Simulation summary

With r2SCAN+rVV10, we obtain for Nb3Te4 (P63/m) an absorption of a small sphere in water (400 to 700 nm) of 11 μm²/μm³ and an absorption of a small sphere in water (700 to 1350 nm) of 2.9 μm²/μm³.
With r²SCAN, we obtain for ZrPtZn2 (Cmcm) an absorption of a small sphere in water (400 to 700 nm) of 16 μm²/μm³ and an absorption of a small sphere in water (700 to 1350 nm) of 5.6 μm²/μm³.
With r²SCAN, we obtain for YAgGe2 (P21/m) an absorption of a small sphere in water (400 to 700 nm) of 12 μm²/μm³ and an absorption of a small sphere in water (700 to 1350 nm) of 4.4 μm²/μm³.
With r²SCAN, we obtain for AcAlIO6 (P312) an absorption of a small sphere in water (400 to 700 nm) of 0.22 μm²/μm³ and an absorption of a small sphere in water (700 to 1350 nm) of 0.03 μm²/μm³.
With r²SCAN, we obtain for PdAg4Au2 (Cmmm) an absorption of a small sphere in water (400 to 700 nm) of 30 μm²/μm³ and an absorption of a small sphere in water (700 to 1350 nm) of 3.7 μm²/μm³.
Calculations on Sr2AuSn (P4/mmm) with r²SCAN yield an absorption of a small sphere in water (400 to 700 nm) of 31 μm²/μm³ and an absorption of a small sphere in water (700 to 1350 nm) of 5.7 μm²/μm³.
With r²SCAN, we obtain for MgRh2Pt (Imma) an absorption of a small sphere in water (400 to 700 nm) of 15 μm²/μm³ and an absorption of a small sphere in water (700 to 1350 nm) of 2.4 μm²/μm³.
With r²SCAN, we obtain for MgPdAu6 (Fmmm) an absorption of a small sphere in water (400 to 700 nm) of 26 μm²/μm³ and an absorption of a small sphere in water (700 to 1350 nm) of 3.3 μm²/μm³.
With r²SCAN, we obtain for Zr4RhPd3 (Pm) an absorption of a small sphere in water (400 to 700 nm) of 15 μm²/μm³ and an absorption of a small sphere in water (700 to 1350 nm) of 5.1 μm²/μm³.
With r²SCAN, we obtain for SrIrSi2 (Cmcm) an absorption of a small sphere in water (400 to 700 nm) of 23 μm²/μm³ and an absorption of a small sphere in water (700 to 1350 nm) of 8.1 μm²/μm³.
With r²SCAN, we obtain for YbRh2SiP (I4mm) an absorption of a small sphere in water (400 to 700 nm) of 19 μm²/μm³ and an absorption of a small sphere in water (700 to 1350 nm) of 5.8 μm²/μm³.
With r2SCAN+rVV10, we obtain for Sr2InBiAs (P21/m) an absorption of a small sphere in water (400 to 700 nm) of 24 μm²/μm³ and an absorption of a small sphere in water (700 to 1350 nm) of 6.9 μm²/μm³.